First-principles data

Q: What does r2SCAN with spin–orbit coupling give for holes in the valence band of Zn2Sn2AsP3 (C2, no. 5) (remark: The undoped crystal's own electrons and holes change the coefficient by 10 μV/K or more up to 10¹⁸ per cm³ at 900 K, and the second set's often at heavier doping and lower temperature too. Those values hang on the gap, and on giving electrons and holes the same relaxation time. r2SCAN usually makes a gap too narrow. HSE06 gives these bands a gap of 1.37 eV)?
A: The maximum power factor per unit relaxation time (PF/τ) at 300 K is 12 ×10¹⁰ W/(m K² s), the maximum power factor per unit relaxation time (PF/τ) at 600 K is 39 ×10¹⁰ W/(m K² s) and the maximum power factor per unit relaxation time (PF/τ) at 900 K is 72 ×10¹⁰ W/(m K² s).

Task: estimate the HSE06 with spin–orbit coupling result for holes in the valence band of rock-salt rubidium hydride.
Answer: maximum power factor per unit relaxation time (PF/τ) at 300 K 21 ×10¹⁰ W/(m K² s), maximum power factor per unit relaxation time (PF/τ) at 600 K 56 ×10¹⁰ W/(m K² s) and maximum power factor per unit relaxation time (PF/τ) at 900 K 83 ×10¹⁰ W/(m K² s)

Task: estimate the r2SCAN with spin–orbit coupling result for conduction electrons in AuNb(PO4)2 (C2/m, no. 12).
Answer: maximum power factor per unit relaxation time (PF/τ) at 300 K 8.6 ×10¹⁰ W/(m K² s), maximum power factor per unit relaxation time (PF/τ) at 600 K 27 ×10¹⁰ W/(m K² s) and maximum power factor per unit relaxation time (PF/τ) at 900 K 39 ×10¹⁰ W/(m K² s)

Q: What does HSE06 with spin–orbit coupling give for holes in the valence band of Li3SbO4 (lithium orthoantimonate) (P2/c, no. 13)?
A: The maximum power factor per unit relaxation time (PF/τ) at 300 K is 24 ×10¹⁰ W/(m K² s), the maximum power factor per unit relaxation time (PF/τ) at 600 K is 43 ×10¹⁰ W/(m K² s) and the maximum power factor per unit relaxation time (PF/τ) at 900 K is 47 ×10¹⁰ W/(m K² s).

Task: estimate the r2SCAN with spin–orbit coupling result for holes in Sr3MoO6 (C2/m).
Answer: maximum power factor per unit relaxation time (PF/τ) at 300 K 13 ×10¹⁰ W/(m K² s), maximum power factor per unit relaxation time (PF/τ) at 600 K 25 ×10¹⁰ W/(m K² s) and maximum power factor per unit relaxation time (PF/τ) at 900 K 28 ×10¹⁰ W/(m K² s)

Q: What does HSE06 with spin–orbit coupling give for holes in the valence band of In4S3 (Pnnm, no. 58)?
A: The (PF/τ)_max (300 K, abs(S) ≥ 100 μV/K) is 5.2 ×10¹⁰ W/(m K² s).

Q: What does r2SCAN with spin–orbit coupling give for conduction electrons in alpha-samarium metaborate?
A: The maximum power factor per unit relaxation time (PF/τ) at 300 K is 19 ×10¹⁰ W/(m K² s), the maximum power factor per unit relaxation time (PF/τ) at 600 K is 31 ×10¹⁰ W/(m K² s) and the maximum power factor per unit relaxation time (PF/τ) at 900 K is 37 ×10¹⁰ W/(m K² s).

Task: estimate the r2SCAN with spin–orbit coupling result for holes in the valence band of ZrP2O6F2 (P-3m1, no. 164).
Answer: maximum power factor per unit relaxation time (PF/τ) at 300 K 9.4 ×10¹⁰ W/(m K² s), maximum power factor per unit relaxation time (PF/τ) at 600 K 17 ×10¹⁰ W/(m K² s) and maximum power factor per unit relaxation time (PF/τ) at 900 K 21 ×10¹⁰ W/(m K² s)

Task: estimate the r2SCAN with spin–orbit coupling result for electrons in TlVO2(SO4)·3H2O (P21) (remark: The electrons are so heavy that they may hop rather than move in bands, which the calculation assumes).
Answer: maximum power factor per unit relaxation time (PF/τ) at 300 K 12 ×10¹⁰ W/(m K² s), maximum power factor per unit relaxation time (PF/τ) at 600 K 15 ×10¹⁰ W/(m K² s) and maximum power factor per unit relaxation time (PF/τ) at 900 K 14 ×10¹⁰ W/(m K² s)

Task: estimate the HSE06 with spin–orbit coupling result for holes in the valence band of distorted perovskite strontium hafnium sulfide.
Answer: maximum power factor per unit relaxation time (PF/τ) at 300 K 4.9 ×10¹⁰ W/(m K² s) and maximum power factor per unit relaxation time (PF/τ) at 900 K 26 ×10¹⁰ W/(m K² s)

Task: estimate the r2SCAN with spin–orbit coupling result for conduction electrons in Y3Ag3SnS8 (R-3m, no. 166) (remark: The undoped crystal's own electrons and holes change the coefficient by 10 μV/K or more up to 10¹⁹ per cm³ at 600 K and up to 10¹⁹ at 900 K, and the second set's often at heavier doping and lower temperature too. Those values hang on the gap, and on giving electrons and holes the same relaxation time. r2SCAN usually makes a gap too narrow. HSE06 gives these bands a gap of 1.05 eV).
Answer: maximum power factor per unit relaxation time (PF/τ) at 300 K 5.8 ×10¹⁰ W/(m K² s), maximum power factor per unit relaxation time (PF/τ) at 600 K 15 ×10¹⁰ W/(m K² s) and maximum power factor per unit relaxation time (PF/τ) at 900 K 23 ×10¹⁰ W/(m K² s)

Q: What does HSE06 with spin–orbit coupling give for conduction electrons in Ag4SnP10 (R3m, no. 160)?
A: The (PF/τ)_max (300 K, abs(S) ≥ 100 μV/K) is 1.4 ×10¹⁰ W/(m K² s), the (PF/τ)_max (600 K, abs(S) ≥ 100 μV/K) is 3.7 ×10¹⁰ W/(m K² s) and the (PF/τ)_max (900 K, abs(S) ≥ 100 μV/K) is 8.5 ×10¹⁰ W/(m K² s).